Simulation summary

r²SCAN+U predicts that PuTlRb₂Cl₆ (P2₁/c) has an E_hull of 24 meV per atom and a D_calc of 3.99 g/cm^3.
r2SCAN gives Cd₂SrF₆ (P3̄1m) an E_hull of 77 meV per atom, a crystal binding energy relative to isolated atoms of 4.02 eV atom⁻¹ and a D_calc of 4.74 g/cm^3.
r²SCAN+rVV10 gives Be4(P2S6)3 (C2/m) an E_hull of 7 meV per atom, a crystal binding energy relative to isolated atoms of 3.79 eV atom⁻¹ and a D_calc of 2.30 g/cm^3.
r²SCAN+U predicts that CrZnBiO₅ (P2₁/c) has an E_hull of 80 meV per atom, a D_calc of 6.11 g/cm^3 and a formation enthalpy with spin-orbit coupling of -1.583 eV atom⁻¹.